Computed values

FeCo4Ni2 (space group R3m) | MEAM (force field) (remark: doubtful: the cell isn't fully relaxed) | volume: 11.2 Å³/atom
Ni2CuIn5 (space group Imm2, orthorhombic), at 8 gigapascals | HSE06 | density of states within about 0.2 eV of the Fermi level: 0.299 states/eV per atom
K3Ac2BiO6 (space group C2/m) | r2SCAN | electron mass (at 15° from [101]): 3.6 m_e | electron mass (along b): 7.2 m_e | electron mass (at 16° from [10−1]): 10 m_e
P21212 Pd7Se4(100) on I-42m Cu2CdSnS4(103) | r2SCAN+rVV10 | shortest distance across: 2.36 Å
Ca2Ti6O11N2 (space group Cm, monoclinic) | r2SCAN shifted to the HSE06 gap | onset of direct absorption at 1 per μm: 3.75 eV | calculated onset above band gap: 0.07 eV | onset of direct absorption at 10 per μm: 4.00 eV | direct absorption at 589 nm: 0.00 per μm | efficiency of an ideal solar cell 0.5 μm thick by direct absorption: 0.3 %
Ni5Ge (space group Cmmm) | r2SCAN | bulk modulus: 210 GPa
Mn5Si3 (space group I4/mcm, tetragonal) | r2SCAN | electrons per atom (filled shells, Mn 3d): 5.8 | band centre from the Fermi level (filled shells, Mn 3d): -2.59 eV | electrons per atom (filled shells, Si 3p): 3.2 | band centre from the Fermi level (filled shells, Si 3p): -4.08 eV
Ba3WO6 (tribarium tungstate) (space group P21/c, monoclinic) | PET-OMat-S (machine-learned potential) | bulk modulus: 93 GPa
Ba3Sb2O6(011) surface (space group P-1, triclinic), Sb-terminated, with Ba beneath, from the bulk band edges | r2SCAN | surface electron affinity: 1.15 eV
NaCN2H (space group Pbcm) | r2SCAN | electron density of states mass: 0.73 m_e | effective density of conduction states at 300 K: 1.6e+19 per cm³ | distance to the next conduction band: 0.40 eV | hole mass: 3.8 m_e | hole density of states mass: 8.6 m_e | effective density of valence states at 300 K: 6.3e+20 per cm³
Cs2U2PuTe6 (space group C2/m, monoclinic) | r2SCAN+rVV10 | mean Bader charge (Cs): 0.79 e | mean Bader charge (U): 1.77 e | mean Bader charge (Pu): 1.61 e | mean Bader charge (Te): -1.12 e
Mg14ZrBi (space group P-6m2, hexagonal) | r2SCAN | permittivity at 633 nm (ε1): -19 | permittivity at 633 nm (ε2): 25
Zr2ON2 (space group P1) | r2SCAN | hole mass (at 14° from [110]): 1.0 m_e | hole mass (at 8° from [011]): 2.0 m_e | hole mass (at 16° from [101]): 3.9 m_e
SrCu4Sn2 (space group I4/mcm) | r2SCAN + spin-orbit coupling (remark: The undoped crystal's own electrons and holes change the coefficient by 10 μV/K or more up to 10²¹ per cm³ at 300 K, up to 10²¹ at 600 K and up to 10²¹ at 900 K, and the second set's often at heavier doping and lower temperature too. Those values, of which some even have their sign reversed, hang on the overlap, and on giving electrons and holes the same relaxation time. r2SCAN can close a real gap) | undoped conductivity over relaxation time (300 K): 440 ×10¹⁸ per Ω m s | undoped conductivity over relaxation time (600 K): 440 ×10¹⁸ per Ω m s | undoped conductivity over relaxation time (900 K): 430 ×10¹⁸ per Ω m s
AgZnInSe3 (space group Cm, monoclinic) | r2SCAN + spin-orbit coupling (remark: The undoped crystal's own electrons and holes change the coefficient by 10 μV/K or more up to 10¹⁹ per cm³ at 600 K and up to 10¹⁹ at 900 K, and the second set's often at heavier doping and lower temperature too. Those values, of which some even have their sign reversed, hang on the gap, and on giving electrons and holes the same relaxation time. r2SCAN usually makes a gap too narrow. HSE06 gives these bands a gap of 0.93 eV) | undoped conductivity over relaxation time (third, 300 K): 0.00079 ×10¹⁸ per Ω m s | undoped conductivity over relaxation time (third, 600 K): 0.092 ×10¹⁸ per Ω m s | undoped conductivity over relaxation time (third, 900 K): 0.51 ×10¹⁸ per Ω m s
Hf5Si3 (space group I4/mcm, tetragonal) | r2SCAN | nearest neighbours (Si–Si): 2.53 Å | nearest neighbours (Hf–Si): 2.69 Å
ordered Cd0.25Hg0.75Te (space group R3m, rhombohedral), In atom occupying a Hg lattice site (In_{Hg}) (site 2 of 3), 1 in every 12 substituted | r2SCAN+D3(BJ) | calculated gap between filled and empty levels: 0.000 eV
CoPd9Tl2As2 (space group Cmm2, orthorhombic), double counting: fixed, bands: r2scan, kelvin: 600 | r2SCAN+DMFT at 600 K with a fixed double counting | magnetic ions' share of the states at the poorer edge of the gap by DMFT, taken as 0 if there is no gap or a wide band sets it: 0.00 %
TaW5 (space group Cmmm, orthorhombic), at 1.5 gigapascals | r2SCAN | density of states within about 0.2 eV of the Fermi level: 0.341 states/eV per atom
ottemannite tin sesquisulfide, using the r2SCAN-rVV10 relaxed structure | diffusion Monte Carlo | cohesive energy: 3.64 eV per atom
InGeSiP (space group Pmn21, orthorhombic) | a fit to the RPA's screening (on r2SCAN's bands) | inverse range of the screening: 1.20 Å⁻¹
YAuTe2 (space group Amm2, orthorhombic) | r2SCAN+rVV10 | band centre from the Fermi level (filled shells, Te 5p): -2.75 eV
Na2PaTi2S6 (space group C2/m) | r2SCAN | electrons per atom (filled shells, Pa 6d): 2.8 | electrons per atom (filled shells, Pa 5f): 1.7 | band centre from the Fermi level (filled shells, Pa 5f): -2.33 eV | electrons per atom (filled shells, Ti 3d): 2.7 | band centre from the Fermi level (filled shells, Ti 3d): -2.62 eV | electrons per atom (filled shells, S 3p): 4.7
Ba2AgO3 (space group Immm, orthorhombic) | r2SCAN | energy above hull: 0.0 meV/atom | cohesive energy: 4.62 eV/atom | density: 6.55 g/cm³
ZrTaGeSn (space group P3m1, trigonal) | AM05 | density of states within about 0.4 eV of the Fermi level: 0.533 states/eV per atom
Ba(SCN)2 (space group C2/c), (11-1) surface, ending in S over C | r2SCAN | surface energy: 0.19 J/m2
GaS (gallium(II) sulfide) (space group R-3m, rhombohedral), shear strain of +0.75% between the [11-20] and [0001] directions | LDA | energy relative to the unstrained cell: 0.047 meV/atom | shear stress: 0.095 GPa
Mn2Si(P2O7)2 (space group C2/c), at 600 K | r2SCAN+U | frequency below which heat is carried in 100 nm grains (50%): 77 cm-1 | frequency below which heat is carried in 100 nm grains (90%): 615 cm-1
Ba3NCl3 (space group C2/m, monoclinic) | r2SCAN+rVV10 | energy above hull: 56 meV/atom | cohesive energy: 4.39 eV/atom | density: 3.96 g/cm³
tetradymite-type Sb2Te2Se | r2SCAN+rVV10 | lattice thermal conductivity in its best direction at 300 K by the Boltzmann equation in r2SCAN: 2.54 W/(m K)
YAgS2 (space group P212121, orthorhombic) | PET-OMat-S (machine-learned potential) | formation energy: -1.35 eV/atom
Mg2Pt (space group Pnma, orthorhombic) | r2SCAN | absorption of a small sphere in water (400 to 700 nm): 22 μm²/μm³ | absorption of a small sphere in water (700 to 1350 nm): 3.8 μm²/μm³